{"formula": "ZrCoGe", "sg": "P4/nmm, tetragonal", "xc": "r²SCAN", "average net Bader charge per Zr atom [e]": 1.52, "average net Bader charge per Co atom [e]": -0.43, "average net Bader charge per Ge atom [e]": -1.08}
{"formula": "Rb2Zn2AsP", "sg": "P-6m2, hexagonal", "xc": "r2SCAN+rVV10", "average net Bader charge per Rb atom [e]": 0.75, "average net Bader charge per Zn atom [e]": 0.41, "average net Bader charge per As atom [e]": -1.10, "average net Bader charge per P atom [e]": -1.20}
{"formula": "EuB4O7", "sg": "Pmn2_1, orthorhombic", "xc": "r²SCAN", "average net Bader charge per Eu atom [e]": 1.66, "average net Bader charge per B atom [e]": 2.44, "average net Bader charge per O atom [e]": -1.63}
{"formula": "YPd6O8", "sg": "Fm-3m, cubic", "xc": "r²SCAN", "average net Bader charge per Y atom [e]": 2.29, "average net Bader charge per Pd atom [e]": 0.95, "average net Bader charge per O atom [e]": -1.00}
{"formula": "NaTcCl4", "sg": "P-1", "xc": "r2SCAN+rVV10", "average net Bader charge per Na atom [e]": 0.89, "average net Bader charge per Tc atom [e]": 1.28, "average net Bader charge per Cl atom [e]": -0.54}
{"formula": "AgGaTe2", "sg": "I-42d, tetragonal", "xc": "r2SCAN+rVV10", "average net Bader charge per Ag atom [e]": 0.14, "average net Bader charge per Ga atom [e]": 0.71, "average net Bader charge per Te atom [e]": -0.43}
{"formula": "CaMn(SO4)2", "sg": "P-3m1, trigonal", "xc": "r2SCAN+U", "average net Bader charge per Ca atom [e]": 1.71, "average net Bader charge per Mn atom [e]": 1.67, "average net Bader charge per S atom [e]": 4.11, "average net Bader charge per O atom [e]": -1.45}
{"formula": "Ca2SnGe", "sg": "Amm2, orthorhombic", "xc": "r²SCAN", "average net Bader charge per Ca atom [e]": 1.35, "average net Bader charge per Sn atom [e]": -1.26, "average net Bader charge per Ge atom [e]": -1.45}
{"formula": "LaCmPo6", "sg": "Amm2, orthorhombic", "xc": "r2SCAN+rVV10", "average net Bader charge per La atom [e]": 1.59, "average Bader charge of Cm [e]": 1.53, "average net Bader charge per Po atom [e]": -0.52}
{"formula": "Ba5V5O14", "sg": "C2/m", "xc": "r2SCAN+U", "average net Bader charge per Ba atom [e]": 1.59, "average net Bader charge per V atom [e]": 1.96, "average net Bader charge per O atom [e]": -1.27}
{"formula": "Y2O2(CO3)", "sg": "C2/c, monoclinic", "xc": "r²SCAN", "average net Bader charge per Y atom [e]": 2.26, "average net Bader charge per C atom [e]": 2.41, "average net Bader charge per O atom [e]": -1.39}
{"formula": "V3Mo2Pd", "sg": "P4/mmm", "xc": "r²SCAN", "average net Bader charge per V atom [e]": 0.78, "average net Bader charge per Mo atom [e]": -0.62, "average net Bader charge per Pd atom [e]": -1.10}